- Ta8Nb8PbSe7 (space group P4mm, No. 99): r2SCAN+rVV10 total spin moment 0.00 μB/formula unit
- stannite Ag2CoSnS4: DFT (LDA) (remark: another spin order may be lower) total spin moment 2.98 μB/formula unit
- CrRhGa2 (space group Fm-3m, No. 225): DFT-r2SCAN total spin moment 3.33 μB/formula unit
- CrPb2 (space group P6222, No. 180): DFT-r2SCAN (remark: another spin order may be lower) total spin moment 4.26 μB/formula unit
- GeV2S4 (space group C2/m, No. 12): DFT-r2SCAN total spin moment 0.00 μB/formula unit
- Y2Ru2Si2C (space group C2/m, No. 12): DFT-r2SCAN total spin moment 0.00 μB/formula unit
- Ba8AgO2 (space group C2/c, No. 15): r2SCAN+rVV10 total spin moment 0.74 μB/formula unit
- NaSrGaH6 (space group F-43m): r2SCAN+rVV10 total spin moment 0.00 μB/formula unit
- V4Co5 (space group I4/mmm, No. 139): DFT-r2SCAN total spin moment 0.00 μB/formula unit
- NiNO2F6 (space group Cmmm, No. 65): HSE06+D3(BJ) (remark: another spin order may be lower) total spin moment 1.0 μB/formula unit
- Mn2Co4TlGa (space group R-3m, No. 166): DFT-PBEsol (remark: another spin order may be lower) total spin moment 8.61 μB/formula unit
- HgSc2S4 (space group Fd-3m, No. 227): DFT-r2SCAN total spin moment 0.00 μB/formula unit